As2S1.875O1.125 [P21/c], random mixed crystal; HSE06 (remark: The cell didn't keep the structure that is given, since its atoms moved up to 1.7 Å from their sites and it was strained by 7%, so its values are those of a distorted form); calculated band gap with SOC: 3.13 eV
cubic perovskite MnKF3 [Pm-3m]; LAK; spin moment at the Mn site: 4.21 μ_B; vs experimental value: ordered moment 5.1 μB (perovskite, for Mn, neutron diffraction)
TmAgTe2 [P-421m]; HSE06; intrinsic carrier concentration ni at T = 900 K: 9.8e+15 cm⁻³
Pd3Co4 [I4/mmm]; PBEsol; bulk resistivity at room temperature: 3.6 μΩ·cm
AuPdIrLa2 [P4/nmm]; r2SCAN; La 5d contribution to N(EF) in states per eV per La atom: 0.40; La 4f contribution to N(EF) in states per eV per La atom: 0.046; Ir 5d contribution to N(EF) in states per eV per Ir atom: 0.11; Pd 4d contribution to N(EF) in states per eV per Pd atom: 0.096; Au 5d contribution to N(EF) in states per eV per Au atom: 0.025
Sc0.5Ca0.5Ge [Cmcm], random mixed crystal; r2SCAN; mixing enthalpy: 74.7 meV/atom; interaction parameter of mixing Ω_mix: 0.598 eV per shared site; volumetric mass density: 4.43 g cm⁻³; relative volume of mixing ΔV_mix/V_Vegard: -0.7 %
ordered W0.75Mo0.25O3 [I4mm], -1% biaxial strain in the (110) plane; PET-MAD-S 1.6 (machine-learned potential); atomic volume: 13.8 A^3/atom
film of hcp Os (0001) on tetragonal TaP (001), coincidence cell 2; r2SCAN+rVV10; d_min (film–substrate): 2.65 Å; work function difference (Os minus TaP): 0.952 eV
Pd5AgGa3 [P63/mcm]; r2SCAN; unscreened Drude plasma energy: 5.27 eV; lowest principal unscreened plasma frequency: 4.87 eV; lowest plasmon frequency: 12.48 eV; plasmonic quality factor −ε1/ε2 at 633 nm: 0.57; αs (opaque sample): 33 %; fraction of daylight transmitted by a 10-nm-thick film: 35 %
Ca3SbBrCl2 [P4/mmm]; DD-RSH-CAM; calculated band gap Eg: 3.37 eV
CrSbS4 [C2/m]; r2SCAN+rVV10; exfoliation energy normalised by in-plane area: 17.2 meV/Å^2; E_exf per atom: 62 meV/atom; exfoliation energy relative to a lower-energy bulk stacking: 17.6 meV/Å^2
CuCa2P [P21/m]; HSE06; calculated band gap Eg: 0.19 eV
C2H9GaN2 [Cc]; r2SCAN+rVV10; mean atoms-in-molecules (AIM) basin volume for N: 11.4 Å³; mean atoms-in-molecules (AIM) basin volume for H: 7.7 Å³; mean atoms-in-molecules (AIM) basin volume for Ga: 13.8 Å³; mean atoms-in-molecules (AIM) basin volume for C: 9.3 Å³
Pt4SrAs6 [C2/c]; HSE06; calculated minimum direct energy gap: 0.51 eV; calculated band gap with SOC: 0.50 eV; calculated lowest direct energy gap with spin–orbit effects: 0.57 eV
(110) CuPdHf4 surface [P4/mmm], 11.2 Å film; r2SCAN; calculated band gap Eg: 0.00 eV
TiPtS4 [P2/m]; r2SCAN+rVV10; calculated Eg (direct): 0.782 eV
PdSr3NaO6 [R-3c]; r2SCAN; magnetic moment per atom: 0.09 Bohr magnetons per atom
PtNiMgBaO6 [P-31m], temperature: 300; Boltzmann equation in PET-MAD, on a structure that the potential relaxed and DFT didn't; mean LTC at 300 K (phonon Boltzmann equation, machine-learned force field): 10.53 W/(m·K); lattice thermal conductivity along the most conductive direction at 300 K from the Boltzmann transport equation with a machine-learned potential: 14.13 W/(m·K); min. principal κL (300 K, BTE, MLIP): 3.34 W/(m·K); highest-to-lowest directional ratio of lattice thermal conductivity κl at 300 K obtained by solving the BTE with a machine learning potential (MLP): 4.23; isotopically pure mean κL at 300 K (MLIP, BTE): 11.20 W/(m·K); mean frequency-normalised phonon linewidth at 300 K from MLIP-based Boltzmann transport: 0.85 %
WSi2 contact on H-terminated diamond (111); r2SCAN with HSE06 band edges (remark: this method failed its lab check); barrier height ΦBn: 4.80 eV; barrier height ΦBp: 0.50 eV
CrIn2ScO6 [R3]; HSE06; calculated band gap Eg: 3.58 eV
Tl2Zr(BO3)2 [R-3m]; r2SCAN+rVV10; ratio of bulk modulus to shear modulus: 2.35; speed of longitudinal sound waves: 4.00 km s⁻¹; transverse wave speed cT: 2.09 km s⁻¹; average sound speed v_avg: 2.33 km s⁻¹; Debye characteristic temperature: 289 K; theoretical minimum κL: 0.78 W/(m·K)
Al3In2AsP4 [R3m]; r2SCAN; atomic volume: 23.0 A^3/atom
VNbW2O10 [P4mm], neutral O vacancy (next to 1 Nb and 1 W), 28-atom cell, from the pure elements; HSE06 (remark: doubtful: it includes the strain energy of another functional's geometry); E_f: 5.70 eV
ScPt5P [P4/mmm]; HISS; softest optical mode frequency at q = 0 (negative if unstable): 76.68 cm⁻¹